First-principles data

NbPO5 (P4/nmm)
functional: PBEsol
unit cell volume (Z = 2): 169.3 Å³

AgSe (P-1)
functional: r²SCAN
unit cell volume: 186.7 Å³
number of formula units Z: 4
volume per atom: 23.34 Å³

Ca2SnO4 (Pbam)
functional: r²SCAN
cell volume (Z = 2): 182.1 Å³

Y2OCl4 (P2_1/m)
functional: r2SCAN+rVV10
volume of the unit cell (Z = 2): 295.4 Å³

ScSbSe2Te (Cm)
functional: PET-OMat-S+D3(BJ) (machine-learned potential)
conventional cell volume (20 atoms): 533.2 Å³
volume per atom: 26.66 Å³

K2PdCl6 (Fm-3m)
functional: PBE
volume of the unit cell: 974.1 Å³
number of formula units Z: 4
volume per atom: 27.06 Å³

Rb3CaH5 (P4/mmm)
functional: r²SCAN
unit cell volume: 204.8 Å³
number of atoms in the cell: 9
volume per atom: 22.76 Å³

ZrNbAl (Cmmm)
functional: r²SCAN
conventional cell volume (60 atoms): 1119 Å³

ZrBe2 (P6/mmm)
functional: r²SCAN
cell volume V: 40.95 Å³
number of formula units Z: 1

TiNbC2 (P4/mmm)
functional: PET-MAD-S 1.6 (machine-learned potential)
unit cell volume: 43.11 Å³
number of atoms in the cell: 4

L12 Fe3Pt
functional: r²SCAN
unit cell volume (4 atoms): 52.56 Å³

IrV3O8 (C2/m)
functional: r²SCAN
conventional cell volume: 238.9 Å³
number of atoms in the cell: 24

ScRu2Sb (Fm-3m)
functional: r²SCAN
conventional cell volume: 255.5 Å³
number of formula units Z: 4

Dy2O2(CO3) (Cmcm)
functional: r²SCAN
volume of the unit cell: 385.3 Å³
number of formula units Z: 4
volume per atom: 12.04 Å³

Ta5WC6 (Cmmm)
functional: PBE
unit cell volume: 266.0 Å³
number of formula units Z: 2
volume per atom: 11.08 Å³

Nb8V2Tc4O7 (P4/mmm)
functional: r²SCAN
conventional cell volume: 274.9 Å³
number of formula units Z: 1

SnHgSe2 (R3m)
functional: rev-vdW-DF2
cell volume (hexagonal axes): 368.8 Å³
number of atoms in the cell: 12
volume per atom: 30.73 Å³

InGa3P3Sb (P3m1)
functional: PBEsol
unit cell volume (8 atoms): 187.5 Å³
volume per atom: 23.43 Å³

FeCuAl (P4/nmm)
functional: SevenNet-0 (machine-learned potential)
conventional cell volume (6 atoms): 72.79 Å³

BaLuAgS2Te (Cmcm)
functional: r²SCAN
cell volume: 670.5 Å³
number of atoms in the cell: 24

MnGa2Al6 (P-62m)
functional: HSE06
volume of the conventional unit cell: 139.9 Å³
number of atoms in the cell: 9

Ni2CuSn (P4/mmm)
functional: HSE06
cell volume V (4 atoms): 52.13 Å³

ThTlAuS3 (Cmcm)
functional: PBEsol
unit cell volume (Z = 4): 589.4 Å³

ScGa5N6 (P3m1)
functional: TM
unit cell volume (Z = 1): 144.0 Å³
volume per atom: 12.00 Å³